[r²SCAN+rVV10] Im-3m Li(110) on I4/mcm Nb5Ge3(110), fit 4: interfacial work of separation = 2.21 J/m^2, shortest interatomic distance across the interface = 2.43 Å, contact potential difference = -1.41 eV
[r²SCAN+rVV10] MgAu (100) (Pm3̄m) deposited on CoSi (100) (P2₁3): interfacial work of separation = 2.34 J/m^2, shortest interatomic distance across the interface = 2.37 Å, contact potential difference = 0.19 eV
[r²SCAN+rVV10] PtSb (101̄1) (P6₃/mmc) deposited on Ti₂AlN (101̄0) (P6₃/mmc): interfacial work of separation = 2.61 J/m^2, shortest interatomic distance across the interface = 2.12 Å, contact potential difference = 0.970 eV
[r²SCAN+rVV10] KF (100) (Fm3̄m) deposited on CaMoO₄ (001) (I4₁/a): interfacial work of separation = 0.596 J/m^2, shortest interatomic distance across the interface = 2.33 Å, dipole potential step across the interface = -2.11 eV
[r²SCAN+rVV10] Pa-3 CoS2(100) on Cmc21 Ca3Ti2O7(100) (remark: this method failed a lab check: work of separation): interfacial work of separation = 0.63 J/m^2
[r²SCAN+rVV10] Pca21 Bi2MoO6(110) on P63/mmc MoSe2(0001), fit 2: interfacial work of separation = 0.313 J/m^2, shortest interatomic distance across the interface = 3.07 Å, dipole potential step across the interface = -0.0301 eV
[r²SCAN+rVV10] BaF₂ (110) (Fm3̄m) deposited on FeSi (110) (P2₁3): interfacial work of separation = 0.738 J/m^2, shortest interatomic distance across the interface = 1.77 Å, dipole potential step across the interface = -2.69 eV
[r²SCAN+rVV10] TbHg (110) (Pm3̄m) deposited on Ca₂Ga₂O₅ (010) (Ima2) (remark: this method failed a lab check: work of separation): interfacial work of separation = 2.39 J/m^2
[r²SCAN+rVV10] NbPd₃ (112) (I4/mmm) deposited on BN (110) (F4̄3m) (remark: this method failed a lab check: work of separation): interfacial work of separation = 1.89 J/m^2
[r²SCAN+rVV10] SrTiO₃ (100) (Pm3̄m) deposited on Sr₂TiO₄ (001) (I4/mmm): interfacial work of separation = 2.98 J/m^2, shortest interatomic distance across the interface = 1.95 Å, dipole potential step across the interface = 2.60 eV
[r²SCAN+rVV10] P42/mnm MoO2(100) on Pnma NiSi(011): interfacial work of separation = 1.68 J/m^2, shortest interatomic distance across the interface = 1.67 Å, contact potential difference = 1.61 eV
[r²SCAN+rVV10] P63/mmc Cd(0001) on P312 SrGeTeO6(0001) (remark: this method failed a lab check: work of separation): interfacial work of separation = 0.63 J/m^2
[r²SCAN+rVV10] Bi (0001)/rock salt-type SrO (001) interface (remark: this method failed a lab check: a work of adhesion's change between two substrates): interfacial work of separation = 0.390 J/m^2, work of adhesion (capped at twice the metal surface energy) = 0.388 J/m^2
[r²SCAN+rVV10] FePd (001) (P4/mmm) deposited on TiAl (001) (P4/mmm): interfacial work of separation = 5.39 J/m^2, shortest interatomic distance across the interface = 2.59 Å, contact potential difference = -0.41 eV
[r²SCAN+rVV10] Cmcm BaPdS2(010) on P63/mmc TlInS2(0001): interfacial work of separation = 0.525 J/m^2, shortest interatomic distance across the interface = 2.93 Å, dipole potential step across the interface = -0.949 eV
[r²SCAN+rVV10] Ag (111)/BaO-terminated cubic perovskite-type BaTiO₃ (001) interface (remark: this method failed a lab check: a work of adhesion's change between two substrates): interfacial work of separation = 0.600 J/m^2, work of adhesion (capped at twice the metal surface energy) = 0.600 J/m^2, wetting angle = 121 deg
[r²SCAN+rVV10] P4/nmm ZrSiS(001) on Pm-3m ScPt(110): interfacial work of separation = 1.37 J/m^2, shortest interatomic distance across the interface = 2.46 Å, contact potential difference = 1.15 eV
[r²SCAN+rVV10] TiSe (101̄0) (P6₃/mmc) deposited on Cu (111) (Fm3̄m): interfacial work of separation = 1.67 J/m^2, shortest interatomic distance across the interface = 2.29 Å, contact potential difference = -0.80 eV
[r²SCAN+rVV10] Cu₂SiSe₃ (010) (Cc) deposited on ScNiBi (110) (F4̄3m): interfacial work of separation = 1.35 J/m^2, shortest interatomic distance across the interface = 2.17 Å, dipole potential step across the interface = 0.92 eV
[r²SCAN+rVV10] Sn (110) (I4₁/amd) deposited on Nb₂GaC (0001) (P6₃/mmc): interfacial work of separation = 3.23 J/m^2, shortest interatomic distance across the interface = 2.87 Å, contact potential difference = -0.256 eV
[r²SCAN+rVV10] Al₂O₃ (0001) (R3̄c) deposited on PbI₂ (0001) (P6₃mc) [4H polytype]: interfacial work of separation = 0.364 J/m^2, shortest interatomic distance across the interface = 2.97 Å, dipole potential step across the interface = 1.02 eV
[r²SCAN+rVV10] ZrS₃ (001) (P2₁/m) deposited on InP (110) (F4̄3m): interfacial work of separation = 0.243 J/m^2, shortest interatomic distance across the interface = 3.27 Å, dipole potential step across the interface = -0.135 eV
[r²SCAN+rVV10] Ti₃AlC₂ (0001) (P6₃/mmc) deposited on Cu (111) (Fm3̄m), fit 2: interfacial work of separation = 4.18 J/m^2, shortest interatomic distance across the interface = 2.45 Å, contact potential difference = -0.0925 eV
[r²SCAN+rVV10] ZrO₂ (100) (P4₂/nmc) deposited on SiC (110) (F4̄3m): interfacial work of separation = 2.33 J/m^2, shortest interatomic distance across the interface = 1.71 Å, dipole potential step across the interface = -3.17 eV
[r²SCAN+rVV10] Mo (110)/rhombohedral perovskite-type LaAlO₃ (112̄0) interface (remark: this method failed a lab check: a work of adhesion's change between two substrates): interfacial work of separation = 1.91 J/m^2, work of adhesion (capped at twice the metal surface energy) = 1.91 J/m^2, wetting angle = 116 deg
[r²SCAN+rVV10] Bi₄Se₃ (0001) (R3̄m) deposited on Cu (111) (Fm3̄m): interfacial work of separation = 1.23 J/m^2, shortest interatomic distance across the interface = 2.82 Å, contact potential difference = -0.353 eV
[r²SCAN+rVV10] Ag (100) (Fm3̄m) deposited on CuInTe₂ (001) (I4̄2d), fit 3 (remark: this method failed a lab check: work of separation): interfacial work of separation = 1.22 J/m^2
[r²SCAN+rVV10] Au(111) on CaO(110) (rock salt structure) (remark: this method failed a lab check: a work of adhesion's change between two substrates): interfacial work of separation = 1.29 J/m^2, work of adhesion (capped at twice the metal surface energy) = 1.29 J/m^2, wetting angle = 86.7 deg
[r²SCAN+rVV10] F-43m GaAs(110) on Pm-3m Ca3BiN(110): interfacial work of separation = 0.615 J/m^2, shortest interatomic distance across the interface = 2.89 Å, dipole potential step across the interface = 1.92 eV
[r²SCAN+rVV10] BaO₂ (001) (I4/mmm) deposited on AlAs (100) (F4̄3m): interfacial work of separation = 1.03 J/m^2, shortest interatomic distance across the interface = 1.67 Å, dipole potential step across the interface = -0.79 eV
[r²SCAN+rVV10] Cu (001)/fluorite-type BaF₂ (111) interface (remark: this method failed a lab check: a work of adhesion's change between two substrates): interfacial work of separation = 0.52 J/m^2, work of adhesion (capped at twice the metal surface energy) = 0.52 J/m^2, wetting angle = 138 deg
[r²SCAN+rVV10] LuPd (111) (Pm3̄m) deposited on FePd (101) (P4/mmm): interfacial work of separation = 3.01 J/m^2, shortest interatomic distance across the interface = 2.61 Å, contact potential difference = -0.76 eV